Simulation summary

When inverse spinel MgIn$_{2}$S$_{4}$ (space group Imma) is calculated with r2SCAN0, the ΔH$_{f}$ is -1.11 eV/atom. When PbPd(IO3)4 (space group P1) is calculated with DFT (r2SCAN), the shear modulus μ is 17.7 GPa, the elastic modulus is 43.3 GPa, the Poisson coefficient is 0.23, the D$_{calc}$ is 5.76 g/cc, the modulus of hydrostatic compression is 24.5 GPa and the universal anisotropy index (5G_V/G$_{R}$ + K$_{V}$/K$_{R}$ − 6) is 1.1.